CoGa2 (Fddd) by r2SCAN meta-GGA => elastic constant (C44) 33.2 GPa, elastic constant (C55) 33.4 GPa, elastic constant (C66) 42.8 GPa
Rb2OsBr6 (I4/mmm) by HSE06 hybrid DFT => calculated least direct gap 1.47 eV
Nb2CrMn (Fm-3m), -2% uniaxial strain along [001] by PET-OMat-S (machine-learned potential) (remark: without LO-TO splitting) => highest zone-center phonon 263 cm⁻¹
Ca2InNbO6 (P21/c) by r2SCAN meta-GGA => hole mass (at 5° from [10−1]) 4.2 m_e, hole mass (along b) 4.3 m_e, hole mass (at 25° from the normal to the bc plane) 5.3 m_e
Y2CoNiGe4 (Amm2) by r2SCAN meta-GGA => quadrupole coupling size (Ni) 4.78 MHz, highest NQR line (Ni) 2.40 MHz
Ti5In4Al (P4/mmm) by r2SCAN meta-GGA => bulk modulus 101 GPa
K3MnF6 (P21/c) by r2SCAN+U => energy above hull 0.0 meV/atom, density 2.88 g/cm³
Co3Al2Si (P4/mmm) by r2SCAN meta-GGA => calculated band gap 0.00 eV
SnSe5 (C2/m), valence-band holes by HSE06 with spin–orbit coupling => Seebeck coefficient at 900 K (doping 1e+18 per cm³) 75 μV/K, Seebeck coefficient at 900 K (doping 1e+19 per cm³) 481 μV/K, Seebeck coefficient at 900 K (doping 1e+20 per cm³) 313 μV/K, Seebeck coefficient at 900 K (doping 1e+21 per cm³) 140 μV/K
IrSiS (P21/c), valence-band holes by r2SCAN with spin–orbit coupling (remark: The undoped crystal's own electrons and holes change the coefficient by 10 μV/K or more up to 10¹⁸ per cm³ at 900 K, and the second set's often at heavier doping and lower temperature too. Those values hang on the gap, and on giving electrons and holes the same relaxation time. r2SCAN usually makes a gap too narrow. HSE06 gives these bands a gap of 1.75 eV) => Seebeck coefficient at 300 K (doping 1e+18 per cm³) 464 μV/K, Seebeck coefficient at 300 K (doping 1e+19 per cm³) 279 μV/K, Seebeck coefficient at 300 K (doping 1e+20 per cm³) 155 μV/K, Seebeck coefficient at 300 K (doping 1e+21 per cm³) 70 μV/K
Ca4Ag2Zn (R-3m) by r2SCAN meta-GGA => formation energy -0.20 eV per atom
Mg3P2(110) [Ia-3] with a Sr(10-11) [P63/mmc] overlayer by r2SCAN+rVV10 (remark: this method failed a lab check: work of separation) => work of separation 1.15 J/m²
ZrO2 with a crystalline Ta3Lu metal gate by r2SCAN with HSE06 band edges (remark: a learned potential made the glass; doubtful) => hole barrier 4.268 eV
Ni7Ge4 (Imm2) by r2SCAN meta-GGA => volume 12.0 Å³ per atom
K2Mn3Se4 (Ibam) by r2SCAN+rVV10 => electrons per atom (filled shells, K 3p) 6.0, band centre from the valence band top (filled shells, K 3p) -13.93 eV, electrons per atom (filled shells, Mn 3d) 5.4, band centre from the valence band top (filled shells, Mn 3d) -2.54 eV, electrons per atom (filled shells, Se 4p) 5.1, band centre from the valence band top (filled shells, Se 4p) -2.42 eV
Ir4Ni (R-3m), Ag substituting for Ni, 1 in 7 by HISS => density of states within about 0.4 eV of the Fermi level 0.630 states/eV per atom